Computed values

compound  space group  case  functional  result  experiment
Heusler YAu2In  Fm-3m  -  HISS  frequency of the lowest Γ-point optical mode (negative values denote imaginary frequencies) 66.26 cm-1  -
tetragonal Ge2HfV2Zr  I4mm, tetragonal  -  HISS  frequency of the lowest Γ-point optical mode (negative values denote imaginary frequencies) 117.9 cm-1  -
monoclinic Be2Br6CsK  Cm, monoclinic  -0.75% biaxial strain in the (100) plane  PBEsol  frequency of the lowest Γ-point optical mode (negative values denote imaginary frequencies) 13.00 cm-1; mean electronic dielectric constant ε∞ 3.001; long-wavelength index of refraction (isotropic average) 1.732  -
Ti3Mo3AgAl  R3  -  PBEsol  frequency of the lowest Γ-point optical mode (negative values denote imaginary frequencies) 71.24 cm-1  -
wurtzite gallium phosphide  -  -1.5% biaxial strain in the (10-10) plane  r2SCAN+D3(BJ)-ATM  frequency of the lowest Γ-point optical mode (negative values denote imaginary frequencies) 76.70 cm-1; mean electronic dielectric constant ε∞ 9.084; long-wavelength index of refraction (isotropic average) 3.014  unstrained GaP (F-43m): refractive index = 3.45 (at 560 nm); unstrained GaP (cubic, F-43m): electronic permittivity = 9.11
tetragonal AuHfSc2  P4/mmm, tetragonal  -  PET-OMat-S (machine-learned potential)  frequency of the lowest Γ-point optical mode (negative values denote imaginary frequencies) 76.66 cm-1  -
tetragonal AlN2Sc  P4/mmm, tetragonal  at 1.5 GPa  r²SCAN  frequency of the lowest Γ-point optical mode (negative values denote imaginary frequencies) 158.9 cm-1  -
tetragonal AgO8ScW2  I-4m2, tetragonal  at 7.5 GPa  PBEsol  frequency of the lowest Γ-point optical mode (negative values denote imaginary frequencies) -62.98 cm-1  -